Calculated properties

Formula; Symmetry; Method; Result
Nb6CdIn; #200; vdW-DF-C09; "volume of the conventional unit cell 145.6 Å³; number of atoms in the cell 8"
AlPO4; #82; PBE+D3; "volume of the conventional unit cell 178.6 Å³; number of formula units Z 2; volume per atom 14.88 Å³"
Mg3BSb3; #176; r2SCAN+rVV10; volume of the conventional unit cell (14 atoms) 469.1 Å³
La4CdOS6; P63mc; PET-OMat-S (machine-learned potential); "volume of the conventional unit cell 547.5 Å³; number of atoms in the cell 24"
WOS; Cmmm; PET-MAD-S 1.6 (machine-learned potential); volume of the conventional unit cell (12 atoms) 172.6 Å³
Co6LiZnGa4; #139; r2SCAN+rVV10; "volume of the conventional unit cell (24 atoms) 269.0 Å³; volume per atom 11.21 Å³"
SbS2; #12; rVV10; "volume of the conventional unit cell 292.0 Å³; number of formula units Z 4; volume per atom 24.34 Å³"
KGeP; P63mc; r2SCAN+rVV10; "volume of the conventional unit cell 148.3 Å³; number of atoms in the cell 6; volume per atom 24.71 Å³"
WTiCN; R3m; revPBE; "volume of the conventional unit cell (hexagonal axes, Z = 3) 124.1 Å³; volume per atom 10.34 Å³"
Zr4Ti3VAs4; #12; r2SCAN; "volume of the conventional unit cell (24 atoms) 418.2 Å³; volume per atom 17.43 Å³"
Mn2Au4Cu3; #12; HSE06; "volume of the conventional unit cell 278.4 Å³; number of atoms in the cell 18"
SrBi; #63; PBEsol; "volume of the conventional unit cell 286.2 Å³; number of atoms in the cell 8"